Computed values

Crystal & Symmetry & System & Method & Remark & Result \\
\hline
Ca3SnBr8 & R-3m & - & r2SCAN+rVV10 & - & energy separation between the two highest valence bands 1.24 eV \\
strontium dinitrate & Pa-3, #205 & erbium substituting for strontium (Er(Sr)) & r2SCAN with HSE06 band edges & further charges may be stable & zero-phonon line for hole capture in charge state 0 4.13 eV; reorganisation energy λ for hole capture by a centre of charge 0 2.17 eV; mean phonon energy E_ph for capture of a hole by the 0 charge state 81 meV; classical nonradiative hole-trapping barrier (defect charge 0 before capture) 0.44 eV; luminescence peak if a centre of charge 0 captures a hole radiatively 1.96 eV; spectral width of the emission at T = 300 K (h⁺ capture, initial q = 0) 1.03 eV \\
C4H6N7NaO2 & P21/c, #14 & - & r2SCAN+rVV10 & - & electric field gradient V_zz at Na -0.93 ×10²¹ V/m²; η of the EFG at Na 0.74; modulus of the sodium nuclear quadrupole coupling e²Qq/h 2.35 MHz; highest-frequency Na NQR line 1.28 MHz \\
CdBeS2 & Pna21 & S vacancy, site 4a at 0.11 0.15 0.59 & r2SCAN with HSE06 band edges & further charges may be stable & transition level (+2/0) above E_v 1.53 eV; transition level (+2/0) below E_c 2.06 eV; transition level (0/−2) above E_v 3.60 eV; transition level (0/−2) below E_c 0.00 eV \\
As2SSe2 & R-3m, #166 & uniaxial [11-20] strain of +1.2% & vdW-DF-C09 & - & CBM effective mass 0.13 mₑ \\
La3Sb5O12 & I-43m, #217 & mercury substituting for antimony (Hg(Sb)) & the study of a defect (r2SCAN, against HSE06's band edges) & - & energy of formation of the defect with the Fermi energy at the gap centre, in the growth limit that favours it 2.12 eV; mid-gap defect formation energy minimised over sites and allowed chemical potentials 2.12 eV \\
ScCr6Ge6 & Amm2 & - & r²SCAN & - & C11 273 GPa; C12 36.0 GPa; C13 44.7 GPa; C22 166 GPa; C23 24.3 GPa; C33 186 GPa \\
4H-carborundum & - & boron-phosphorus pair (B(C)–P(Si)) & HSE & - & binding energy (Fermi level at the valence band maximum, positive = bound) 0.63 eV; binding energy (Fermi level in the middle of the gap, positive = bound) 1.21 eV; binding energy (Fermi level at the conduction band minimum, positive = bound) 1.21 eV; binding energy (neutral pair from neutral constituents, positive = bound) 3.76 eV \\
SrPd3O4 & Pm-3n & - & r²SCAN & - & B_0 174 GPa \\
CuAsTe & Pnma, #62 & - & r²SCAN & - & formation energy from the elements -0.07 eV atom⁻¹ \\
C3H7NO & P-1 & - & r2SCAN+rVV10 & - & CBM effective mass 3.30 mₑ \\
C4H4N8 & P21/c, #14 & external pressure of 1 GPa & HSE06+D3 & - & d_max from H to its first coordination shell 1.076 angstrom; volume change -6.141 % \\
Ti2VGe2 & P4/mbm, #127 & - & r²SCAN & - & logarithmic volume derivative of the magnetic moment 5.16; inverse volume compressibility 138 GPa \\
Sc2V2O7 & C2/m & - & r2SCAN+U & - & mean V spin moment together with the spin it induces in its surroundings 1 μB \\
Nb3Mo2Rh & Cmmm, #65 & - & r²SCAN & - & atomic volume 16.5 Å³ per atom \\
Hf15OsO32 & P1 & - & r²SCAN & - & atomic volume 11.5 Å³ per atom \\
Co5Pd & P-3m1, #164 & external pressure of 15 GPa & CHGNet 0.3.0 (machine-learned potential) & - & frequency of the lowest Γ-point optical mode (negative values denote imaginary frequencies) 52.93 1/cm \\
Mn3Fe4V6O24 & P-1, #2 & - & r2SCAN+U+rVV10, with HSE06's ε∞ & - & frequency of the highest optical mode at the Γ point (LO–TO splitting included) 1013 1/cm \\
Tl3TbBi2Se6 & C2/m & - & r2SCAN+rVV10 & - & density of states effective mass for electrons 0.29 mₑ; N_C (300 K) 3.9e+18 cm⁻³; splitting between the lowest and second-lowest conduction bands 0.78 eV; m_h* 0.80 mₑ; valence-band density-of-states effective mass 1.0 mₑ; effective density of states for holes at T = 300 K 2.5e+19 cm⁻³ \\
Au3Zn2In2 & C2/m, #12 & - & r²SCAN & - & ρλ along the worst axis 13.4 ×10⁻¹⁶ Ω m² \\
Mg3IrO6 & R-3 & -1% biaxial strain in the (0001) plane & r²SCAN & - & density of states within about 0.4 eV of the Fermi energy 0.621 states/eV per atom; total energy per atom referenced to zero strain 1.794 meV atom⁻¹; mean in-plane stress (negative in compression) -2.480 GPa \\
Pb3FeNb2O9 & P-3m1, #164 & - & r²SCAN & - & degree of spin polarisation around E_F -85.60 %; max. atomic spin moment m_s 3.771 μB \\
Pt2SnO6 & C2/m & temperature: 300, mass of: Pt, mass: 55.0 & Boltzmann equation in the hybrid HSE06, with Pt's mass set to 55 & - & wave-like tunneling fraction of κ_L at 300 K from the HSE06 Boltzmann transport equation with one element's atomic mass altered 0.29 %; 4ph share of the total scattering rate of heat-carrying phonons at 300 K (HSE06 phonon BTE, mass substitution on one element) 6.9 %; phonon mean free path at 50% cumulative lattice thermal conductivity at 300 K (BTE, HSE06, one element's mass changed) 113.4 nm; κ_lat(300 K) along the a axis from the BTE with HSE06 force constants and mass substitution on one element 36.81 W/m·K; BTE-calculated LTC along the b axis at 300 K using the HSE06 hybrid functional with one element assigned a different mass 97.87 W/m·K; lattice thermal conductivity along the c axis at 300 K (BTE, HSE06) with the atomic mass of one element altered 30.06 W/m·K \\
strontium tantalum oxynitride & Ama2, #40 & - & r²SCAN & - & density of states effective mass for electrons 1.4 mₑ; N_C (300 K) 4.3e+19 cm⁻³; splitting between the lowest and second-lowest conduction bands 0.00 eV; m_h* 1.2 mₑ; valence-band density-of-states effective mass 3.1 mₑ; effective density of states for holes at T = 300 K 1.4e+20 cm⁻³ \\
YSc2AlS6 & R3, #146 & - & r²SCAN & - & average frequency weighted by the Y partial VDOS 145 1/cm; average frequency weighted by the Sc partial VDOS 208 1/cm; average frequency weighted by the Al partial VDOS 240 1/cm; average frequency weighted by the S partial VDOS 234 1/cm \\
P21/m HfSe3(001) on Ima2 Ca2Al2O5(010) & - & - & r2SCAN+rVV10 & - & work of separation W_sep 0.409 J/m²; minimum interfacial distance 2.88 angstrom; interface dipole barrier -0.474 eV \\
NbV2Pd6 & C2/m, #12 & - & r²SCAN & - & formation energy from the elements -0.29 eV atom⁻¹ \\
Hf3Zr3GeSb2 & P-62m, #189 & - & r²SCAN & - & ρλ along the worst axis 49.9 ×10⁻¹⁶ Ω m² \\
Mg2Cr3TiS8 & R-3m, #166 & - & r2SCAN+SOC & - & orbital magnetic moment of chromium with spins along c -0.019 μB; orbital magnetic moment of titanium with spins along c -0.003 μB; m_L(Cr) with spins along the a direction -0.019 μB; m_L(Ti) with spins along the a direction -0.019 μB \\
CrAl4 & I4/m, #87 & antiferromagnetic order between adjacent (001) planes & r²SCAN & - & atomic volume 15.0 Å³ per atom \\
Cu6Zn2Sn & C2/m & - & r²SCAN & - & average net Bader charge per Cu atom -0.08 e; average net Bader charge per Zn atom 0.21 e; average net Bader charge per Sn atom 0.07 e \\
Na11Nb4O16 & C2/m, #12 & - & r²SCAN & - & formation energy from the elements -2.37 eV atom⁻¹ \\